First-principles data

compound  symmetry  method  result
AsTaO₄  Cmmm  DFT (PBE)  unit cell volume 148.6 Å³; number of atoms in the cell 12; volume per atom 12.38 Å³
YAl₃C₃  P6₃/mmc  r2SCAN meta-GGA  unit cell volume (Z = 2) 175.0 Å³
In4Ga3P5Sb2  R3m  DFT (PBEsol)  unit cell volume (hexagonal axes) 865.4 Å³; number of atoms in the cell 42
MgHfNi₂  Fm-3m  r2SCAN+rVV10  unit cell volume 232.0 Å³; number of atoms in the cell 16
PbGaF₇  P2₁  r2SCAN+rVV10  unit cell volume 221.2 Å³; number of formula units Z 2; volume per atom 12.29 Å³
CrVO4-type InPO4  Cmcm  B3LYP  unit cell volume 302.6 Å³; number of formula units Z 4
BaSrZr2O6  Amm2  SevenNet-0 (machine-learned potential)  unit cell volume (20 atoms) 302.5 Å³
In₂GaP₂As  I-4m2  r2SCAN meta-GGA  unit cell volume (Z = 2) 295.8 Å³
KMo₂Se₄  Pmm2  r2SCAN meta-GGA  unit cell volume 341.2 Å³; number of atoms in the cell 14
LaFe₂P₂  I4/mmm  SevenNet-0 (machine-learned potential)  unit cell volume 158.9 Å³; number of atoms in the cell 10; volume per atom 15.89 Å³
BaInSb  Pnma  r2SCAN+rVV10  unit cell volume (Z = 4) 433.7 Å³
monoclinic double perovskite Lu₂NiMnO₆  -  DFT (PBE)  unit cell volume (Z = 2) 214.2 Å³